We ran self-consistent phonons (a learned potential corrected by r2SCAN, on DFT's structure as the potential relaxed it when warm) on La3MgN (space group Pm-3m, No. 221) (temperature: 300) and found that its lattice vibrational entropy at T = 300 K (SCPH, ML force field corrected to r2SCAN) is 202.0 J/(mol K), its temperature above which the structure is dynamically stable by SCPH with a machine-learning potential corrected to r2SCAN is 0.0 K and its anharmonicity score at 300 K for classical nuclei from SCPH with an r²SCAN-corrected ML potential is 0.26. When Tl2PtSiS4 (space group I4/mcm, No. 140) (temperature: 300) is calculated with self-consistent phonons (a learned potential corrected by r2SCAN+rVV10, on DFT's structure as the potential relaxed it when warm), the lattice vibrational entropy at T = 300 K (SCPH, ML force field corrected to r2SCAN) is 294.4 J/(mol K), the temperature above which the structure is dynamically stable by SCPH with a machine-learning potential corrected to r2SCAN is 0.0 K and the anharmonicity score at 300 K for classical nuclei from SCPH with an r²SCAN-corrected ML potential is 0.22. We ran self-consistent phonons (a learned potential corrected by r2SCAN, on DFT's structure as the potential relaxed it when warm) on Lu3SeS2 (space group P-3m1, No. 164) (temperature: 300) and found that its lattice vibrational entropy at T = 300 K (SCPH, ML force field corrected to r2SCAN) is 218.4 J/(mol K), its temperature above which the structure is dynamically stable by SCPH with a machine-learning potential corrected to r2SCAN is 0.0 K and its anharmonicity score at 300 K for classical nuclei from SCPH with an r²SCAN-corrected ML potential is 0.23. We ran self-consistent phonons (a learned potential corrected by r2SCAN+D4, on DFT's structure as the potential relaxed it when warm) on Mo7SiS16 (space group Cm, No. 8) (temperature: 300) and found that its lattice vibrational entropy at T = 300 K (SCPH, ML force field corrected to r2SCAN) is 521 J/(mol K), its temperature above which the structure is dynamically stable by SCPH with a machine-learning potential corrected to r2SCAN is 0.0 K and its anharmonicity score at 300 K for classical nuclei from SCPH with an r²SCAN-corrected ML potential is 0.15. When Hf5Al3N (space group P6_3/mcm, No. 193) (temperature: 300) is calculated with self-consistent phonons (a learned potential corrected by r2SCAN, on DFT's structure as the potential relaxed it when warm), the lattice vibrational entropy at T = 300 K (SCPH, ML force field corrected to r2SCAN) is 278.1 J/(mol K) and the anharmonicity score at 300 K for classical nuclei from SCPH with an r²SCAN-corrected ML potential is 0.17. We ran self-consistent phonons (a learned potential corrected by r2SCAN+rVV10, on DFT's structure as the potential relaxed it when warm) on Cu2Mg5Cd3I18 (space group P321) (temperature: 300) and found that its lattice vibrational entropy at T = 300 K (SCPH, ML force field corrected to r2SCAN) is 1305 J/(mol K), its temperature above which the structure is dynamically stable by SCPH with a machine-learning potential corrected to r2SCAN is 0.0 K and its anharmonicity score at 300 K for classical nuclei from SCPH with an r²SCAN-corrected ML potential is 0.33. When SrAs (space group P-62m, No. 189) (temperature: 300) is calculated with self-consistent phonons (a learned potential corrected by r2SCAN+rVV10, on DFT's structure as the potential relaxed it when warm), the lattice vibrational entropy at T = 300 K (SCPH, ML force field corrected to r2SCAN) is 78.4 J/(mol K), the temperature above which the structure is dynamically stable by SCPH with a machine-learning potential corrected to r2SCAN is 0.0 K and the anharmonicity score at 300 K for classical nuclei from SCPH with an r²SCAN-corrected ML potential is 0.20. When CuBe (space group P2_13, No. 198) (temperature: 300) is calculated with self-consistent phonons (a learned potential corrected by r2SCAN, on DFT's structure as the potential relaxed it when warm), the lattice vibrational entropy at T = 300 K (SCPH, ML force field corrected to r2SCAN) is 44.0 J/(mol K), the temperature above which the structure is dynamically stable by SCPH with a machine-learning potential corrected to r2SCAN is 0.0 K and the anharmonicity score at 300 K for classical nuclei from SCPH with an r²SCAN-corrected ML potential is 0.22.